| crystal | symmetry | method | gap slope with pressure [meV/GPa] | theoretical gap slope with log volume [eV] | theoretical least direct gap slope with log volume [eV] | hydrostatic bulk modulus [GPa] |
|---|---|---|---|---|---|---|
| CuIn5Se4S4 | P-42m | r²SCAN+rVV10 | 20.5 | -0.80 | -0.80 | 39.0 |
| Ca3Mg2Cu2Sb4 (calcium magnesium copper antimonide) | P-3m1 | r²SCAN+rVV10 | -25.5 | 1.30 | -1.51 | 50.9 |
| MoO2Br2 (molybdenum dibromide dioxide) | Cc | r²SCAN+rVV10 | -119 | 2.90 | 2.94 | 24.3 |
| MgScInBr6 (magnesium scandium indium bromide) | P312 | r²SCAN+rVV10 | -313 | 5.43 | 5.53 | 17.4 |